{"formula": "monoclinic CsOH·3H2O", "sg": "P2_1/c", "xc": "r2SCAN+rVV10", "isochoric heat capacity (50 K) [J/(mol K)]": 49, "isochoric heat capacity (100 K) [J/(mol K)]": 79, "isochoric heat capacity (200 K) [J/(mol K)]": 114, "isochoric heat capacity (298 K) [J/(mol K)]": 140, "isochoric heat capacity (600 K) [J/(mol K)]": 194, "isochoric heat capacity (1000 K) [J/(mol K)]": 233}
{"formula": "cubic Fe2Ta4C", "sg": "Fd-3m", "xc": "r²SCAN", "energy above hull [meV/atom]": 29, "cohesive energy [eV/atom]": 7.29, "states at Fermi level [per eV per atom]": 0.55, "unenhanced Sommerfeld coefficient [mJ/(mol K²)]": 9.03, "density [g/cm³]": 14.11, "formation energy with spin-orbit coupling [eV/atom]": -0.333}
{"formula": "rhombohedral Pu7SiCl12", "sg": "R-3", "xc": "r2SCAN+U", "energy above hull [meV/atom]": 0.0, "states at Fermi level [per eV per atom]": 0.61, "unenhanced Sommerfeld coefficient [mJ/(mol K²)]": 28.8, "density [g/cm³]": 5.52}
{"formula": "Pu3As2N2", "sg": "C2/m", "xc": "r²SCAN", "energy above hull [meV/atom]": 9, "cohesive energy [eV/atom]": 4.92, "states at Fermi level [per eV per atom]": 0.52, "unenhanced Sommerfeld coefficient [mJ/(mol K²)]": 8.54, "density [g/cm³]": 10.93, "formation energy with spin-orbit coupling [eV/atom]": -1.397}
{"formula": "hexagonal Co3ScB2", "sg": "P6/mmm", "xc": "PBEsol+DMFT", "electronic heat capacity coefficient γ [mJ/(mol K²)]": 8.232}
{"formula": "cubic Zr3LaN4", "sg": "Pm-3m", "xc": "r²SCAN", "lowest optical phonon at the zone centre (negative if imaginary) [cm⁻¹]": 92.25, "mean linear thermal expansion coefficient at 300 K [10⁻⁶/K]": 10.54, "mean Grüneisen parameter at 300 K": 2.591, "heat capacity at constant pressure at 300 K [J/(mol K)]": 177.44, "entropy at 298.15 K [J/(mol K)]": 199.68}
{"formula": "cubic NbBi12O20", "sg": "I23", "xc": "r²SCAN", "energy above hull [meV/atom]": 31, "cohesive energy [eV/atom]": 4.17, "states at Fermi level [per eV per atom]": 0.15, "unenhanced Sommerfeld coefficient [mJ/(mol K²)]": 11.9, "density [g/cm³]": 8.84, "formation energy with spin-orbit coupling [eV/atom]": -1.282}
{"formula": "PdTe2", "sg": "P-3m1", "xc": "r2SCAN+rVV10", "specific heat at 300 K [J/(g K)]": 0.207, "electrons part of heat capacity [J/(mol K)]": 0.9}
{"formula": "orthorhombic Al3Sr2Ge4", "sg": "Cmce", "xc": "r²SCAN", "energy above hull [meV/atom]": 137, "cohesive energy [eV/atom]": 3.69, "states at Fermi level [per eV per atom]": 0.32, "unenhanced Sommerfeld coefficient [mJ/(mol K²)]": 6.75, "density [g/cm³]": 4.75}
{"formula": "tetragonal Cu3AgNi2", "sg": "P4/mmm", "xc": "PBEsol+DMFT", "electronic heat capacity coefficient γ [mJ/(mol K²)]": 16.194}
{"formula": "monoclinic BiIn6Mg", "sg": "C2/m", "xc": "r²SCAN", "cohesive energy [eV/atom]": 2.29, "states at Fermi level [per eV per atom]": 0.38, "unenhanced Sommerfeld coefficient [mJ/(mol K²)]": 7.12, "density [g/cm³]": 6.67, "formation energy with spin-orbit coupling [eV/atom]": 0.008}
{"formula": "orthorhombic GaCo3Ta3SiAs", "sg": "C222", "xc": "r2SCAN, harmonic", "ratio of the lowest phonon gap's upper edge to its lower (1 if there is no gap) by r2SCAN": 1.04, "zero-point energy by r2SCAN [meV per atom]": 41.3, "vibrational entropy at 298 K by r2SCAN [J/(mol K)]": 239.4}
{"formula": "trigonal YLa2O3", "sg": "P-3m1", "xc": "r²SCAN", "energy above hull [meV/atom]": 65, "cohesive energy [eV/atom]": 6.50, "states at Fermi level [per eV per atom]": 0.48, "unenhanced Sommerfeld coefficient [mJ/(mol K²)]": 6.84, "density [g/cm³]": 7.19}
{"formula": "trigonal In2Pd3Zr", "sg": "P-3m1", "xc": "r²SCAN", "energy above hull [meV/atom]": 22, "cohesive energy [eV/atom]": 4.48, "states at Fermi level [per eV per atom]": 0.51, "unenhanced Sommerfeld coefficient [mJ/(mol K²)]": 7.26, "density [g/cm³]": 10}
{"formula": "Cr2Pt3", "sg": "I4/mmm", "xc": "PBEsol+DMFT", "electronic heat capacity coefficient γ [mJ/(mol K²)]": 24.085}
{"formula": "Ba2MgAl3Sn4", "sg": "P-4m2", "xc": "r²SCAN", "energy above hull [meV/atom]": 52, "cohesive energy [eV/atom]": 3.37, "states at Fermi level [per eV per atom]": 0.28, "unenhanced Sommerfeld coefficient [mJ/(mol K²)]": 6.7, "density [g/cm³]": 5.07, "formation energy with spin-orbit coupling [eV/atom]": -0.406}